Crystal; Symmetry; lab value; Functional; Result
Ba2YSe3; C2/m; -; r2SCAN+rVV10; "energy above the convex hull 34 meV per atom; E_coh 5.06 eV atom⁻¹; total DOS at the Fermi energy 0.32 per eV per atom; unrenormalised electronic heat capacity coefficient 4.50 mJ/(mol K²); calculated density 5.39 g/cm³"
AcRhPO; P4/nmm; -; r²SCAN; "energy above the convex hull 0.0 meV per atom; E_coh 6.02 eV atom⁻¹; total DOS at the Fermi energy 0.29 per eV per atom; unrenormalised electronic heat capacity coefficient 2.76 mJ/(mol K²); calculated density 8.36 g/cm³; formation energy E_f calculated with spin–orbit coupling (SOC) -2.218 eV atom⁻¹"
Sr2Rh3PdBi4; P-4m2; -; r2SCAN+rVV10; "energy above the convex hull 32 meV per atom; E_coh 4.10 eV atom⁻¹; total DOS at the Fermi energy 0.58 per eV per atom; unrenormalised electronic heat capacity coefficient 13.6 mJ/(mol K²); calculated density 9.82 g/cm³; formation energy E_f calculated with spin–orbit coupling (SOC) -0.455 eV atom⁻¹"
Zr3PdZn2; P4/mmm; -; r²SCAN; "energy above the convex hull 44 meV per atom; E_coh 4.42 eV atom⁻¹; total DOS at the Fermi energy 0.64 per eV per atom; unrenormalised electronic heat capacity coefficient 9.06 mJ/(mol K²); calculated density 7.67 g/cm³"
Ti3Ni; Cmcm; -; r²SCAN; "energy above the convex hull 69 meV per atom; E_coh 4.82 eV atom⁻¹; total DOS at the Fermi energy 0.82 per eV per atom; unrenormalised electronic heat capacity coefficient 7.72 mJ/(mol K²); calculated density 5.51 g/cm³"
HgPdIr2O6; Cmmm; -; r²SCAN; "energy above the convex hull 31 meV per atom; E_coh 4.32 eV atom⁻¹; total DOS at the Fermi energy 0.51 per eV per atom; unrenormalised electronic heat capacity coefficient 12.1 mJ/(mol K²); calculated density 11.05 g/cm³; formation energy E_f calculated with spin–orbit coupling (SOC) -0.757 eV atom⁻¹"
Au3Ge4; C2/m; -; r²SCAN; "energy above the convex hull 133 meV per atom; E_coh 3.55 eV atom⁻¹; total DOS at the Fermi energy 0.32 per eV per atom; unrenormalised electronic heat capacity coefficient 5.32 mJ/(mol K²); calculated density 10.43 g/cm³; formation energy E_f calculated with spin–orbit coupling (SOC) 0.114 eV atom⁻¹"
BaRhPt2In4; R-3m; -; r²SCAN; "energy above the convex hull 91 meV per atom; E_coh 4.17 eV atom⁻¹; total DOS at the Fermi energy 0.48 per eV per atom; unrenormalised electronic heat capacity coefficient 9.04 mJ/(mol K²); calculated density 9.78 g/cm³; formation energy E_f calculated with spin–orbit coupling (SOC) -0.595 eV atom⁻¹"
UPd2Ga; Pnma; Sommerfeld coefficient 172 mJ/(mol K²) (YPd2Si type, low-temperature C/T, lowest T or extrapolated to 0 K); r²SCAN; "energy above the convex hull 2 meV per atom; E_coh 4.74 eV atom⁻¹; total DOS at the Fermi energy 0.56 per eV per atom; unrenormalised electronic heat capacity coefficient 5.32 mJ/(mol K²); calculated density 11.49 g/cm³; formation energy E_f calculated with spin–orbit coupling (SOC) -0.612 eV atom⁻¹"
Ir5ZnAl4; P4/mmm; -; r²SCAN; "energy above the convex hull 6 meV per atom; E_coh 6.07 eV atom⁻¹; total DOS at the Fermi energy 0.13 per eV per atom; unrenormalised electronic heat capacity coefficient 3.0 mJ/(mol K²); calculated density 14.05 g/cm³; formation energy E_f calculated with spin–orbit coupling (SOC) -0.892 eV atom⁻¹"
V6CrRu5; Immm; -; r²SCAN; "energy above the convex hull 5 meV per atom; E_coh 5.56 eV atom⁻¹; total DOS at the Fermi energy 0.86 per eV per atom; unrenormalised electronic heat capacity coefficient 24.4 mJ/(mol K²); calculated density 9.00 g/cm³"
Sr2FeReO6; I4/m; -; r²SCAN; "energy above the convex hull 0.0 meV per atom; E_coh 5.71 eV atom⁻¹; total DOS at the Fermi energy 0.26 per eV per atom; unrenormalised electronic heat capacity coefficient 6.2 mJ/(mol K²); calculated density 6.98 g/cm³; formation energy E_f calculated with spin–orbit coupling (SOC) -2.425 eV atom⁻¹"
La3AcH8; Pm-3m; -; r²SCAN; "energy above the convex hull 3 meV per atom; E_coh 3.56 eV atom⁻¹; total DOS at the Fermi energy 0.30 per eV per atom; unrenormalised electronic heat capacity coefficient 8.4 mJ/(mol K²); calculated density 5.76 g/cm³; formation energy E_f calculated with spin–orbit coupling (SOC) -0.723 eV atom⁻¹"
Ca3Fe2Cu2As4; P2/c; -; r²SCAN; "energy above the convex hull 8 meV per atom; E_coh 3.94 eV atom⁻¹; total DOS at the Fermi energy 0.22 per eV per atom; unrenormalised electronic heat capacity coefficient 5.7 mJ/(mol K²); calculated density 5.02 g/cm³"
CaPd4SnP2; P4/mmm; -; r²SCAN; "energy above the convex hull 36 meV per atom; E_coh 4.31 eV atom⁻¹; total DOS at the Fermi energy 0.38 per eV per atom; unrenormalised electronic heat capacity coefficient 7.28 mJ/(mol K²); calculated density 7.59 g/cm³; formation energy E_f calculated with spin–orbit coupling (SOC) -0.739 eV atom⁻¹"
Li3MnPu2Se6; C2/m; -; r²SCAN; "energy above the convex hull 8 meV per atom; E_coh 3.97 eV atom⁻¹; total DOS at the Fermi energy 0.51 per eV per atom; unrenormalised electronic heat capacity coefficient 14.4 mJ/(mol K²); calculated density 6.33 g/cm³; formation energy E_f calculated with spin–orbit coupling (SOC) -1.507 eV atom⁻¹"
CaCo2Si2; I4/mmm; -; r²SCAN; "energy above the convex hull 0.0 meV per atom; E_coh 4.72 eV atom⁻¹; total DOS at the Fermi energy 0.32 per eV per atom; unrenormalised electronic heat capacity coefficient 3.80 mJ/(mol K²); calculated density 4.81 g/cm³"
FeCuP6; C2/m; -; r²SCAN; "energy above the convex hull 103 meV per atom; E_coh 3.79 eV atom⁻¹; total DOS at the Fermi energy 0.32 per eV per atom; unrenormalised electronic heat capacity coefficient 6.08 mJ/(mol K²); calculated density 4.20 g/cm³"
Pd9Si2Sb; P4/mmm; -; r²SCAN; "energy above the convex hull 176 meV per atom; E_coh 4.44 eV atom⁻¹; total DOS at the Fermi energy 0.31 per eV per atom; unrenormalised electronic heat capacity coefficient 8.8 mJ/(mol K²); calculated density 10.57 g/cm³; formation energy E_f calculated with spin–orbit coupling (SOC) -0.368 eV atom⁻¹"
PrCoSb3; Pbcm; -; r²SCAN; "energy above the convex hull 64 meV per atom; total DOS at the Fermi energy 0.43 per eV per atom; unrenormalised electronic heat capacity coefficient 5.05 mJ/(mol K²); calculated density 7.79 g/cm³; total magnetization excluding 4f moments 0.00 μB per formula unit"
CaYMg6; Amm2; -; r²SCAN; "energy above the convex hull 38 meV per atom; E_coh 2.12 eV atom⁻¹; total DOS at the Fermi energy 0.66 per eV per atom; unrenormalised electronic heat capacity coefficient 12.48 mJ/(mol K²); calculated density 2.20 g/cm³"
La3Ru3Ga; Cmcm; -; r²SCAN; "energy above the convex hull 70 meV per atom; E_coh 5.13 eV atom⁻¹; total DOS at the Fermi energy 0.60 per eV per atom; unrenormalised electronic heat capacity coefficient 9.94 mJ/(mol K²); calculated density 8.37 g/cm³"
Mn2RhPt; P4/mmm; -; r²SCAN; "energy above the convex hull 1 meV per atom; E_coh 4.99 eV atom⁻¹; total DOS at the Fermi energy 0.89 per eV per atom; unrenormalised electronic heat capacity coefficient 8.36 mJ/(mol K²); calculated density 11.92 g/cm³; formation energy E_f calculated with spin–orbit coupling (SOC) -0.590 eV atom⁻¹"
ZrPdPt; Cmcm; -; r²SCAN; "energy above the convex hull 43 meV per atom; E_coh 6.15 eV atom⁻¹; total DOS at the Fermi energy 0.51 per eV per atom; unrenormalised electronic heat capacity coefficient 3.63 mJ/(mol K²); calculated density 12.45 g/cm³; formation energy E_f calculated with spin–orbit coupling (SOC) -0.979 eV atom⁻¹"
Co13Zn3; Amm2; -; r²SCAN; "energy above the convex hull 31 meV per atom; E_coh 4.11 eV atom⁻¹; total DOS at the Fermi energy 0.71 per eV per atom; unrenormalised electronic heat capacity coefficient 26.9 mJ/(mol K²); calculated density 8.77 g/cm³"
Ti3Co2In3; P-62m; -; r²SCAN; "energy above the convex hull 44 meV per atom; E_coh 4.12 eV atom⁻¹; total DOS at the Fermi energy 0.50 per eV per atom; unrenormalised electronic heat capacity coefficient 9.52 mJ/(mol K²); calculated density 7.55 g/cm³"
GdPdSi; Pmmn; -; r²SCAN; "energy above the convex hull 0.0 meV per atom; E_coh 5.25 eV atom⁻¹; total DOS at the Fermi energy 0.32 per eV per atom; unrenormalised electronic heat capacity coefficient 2.28 mJ/(mol K²); calculated density 8.44 g/cm³"
Ni6Zn5Sn; Cmmm; -; r²SCAN; "energy above the convex hull 35 meV per atom; E_coh 3.42 eV atom⁻¹; total DOS at the Fermi energy 0.38 per eV per atom; unrenormalised electronic heat capacity coefficient 10.9 mJ/(mol K²); calculated density 9.05 g/cm³; formation energy E_f calculated with spin–orbit coupling (SOC) -0.212 eV atom⁻¹"
CoMnGaSe4; P4122; -; r²SCAN; "energy above the convex hull 67 meV per atom; E_coh 3.57 eV atom⁻¹; total DOS at the Fermi energy 0.14 per eV per atom; unrenormalised electronic heat capacity coefficient 2.38 mJ/(mol K²); calculated density 5.76 g/cm³"
ScHfNi4; F-43m; -; r²SCAN; "energy above the convex hull 24 meV per atom; E_coh 5.30 eV atom⁻¹; total DOS at the Fermi energy 0.68 per eV per atom; unrenormalised electronic heat capacity coefficient 9.54 mJ/(mol K²); calculated density 9.46 g/cm³; formation energy E_f calculated with spin–orbit coupling (SOC) -0.472 eV atom⁻¹"
La2CoAl4Ge2; I4/mmm; -; r²SCAN; "energy above the convex hull 33 meV per atom; E_coh 4.50 eV atom⁻¹; total DOS at the Fermi energy 0.27 per eV per atom; unrenormalised electronic heat capacity coefficient 5.67 mJ/(mol K²); calculated density 5.41 g/cm³"
ZrTaTe4; P-3m1; -; r2SCAN+rVV10; "energy above the convex hull 43 meV per atom; E_coh 4.76 eV atom⁻¹; total DOS at the Fermi energy 0.57 per eV per atom; unrenormalised electronic heat capacity coefficient 8.10 mJ/(mol K²); calculated density 7.51 g/cm³; formation energy E_f calculated with spin–orbit coupling (SOC) -0.696 eV atom⁻¹"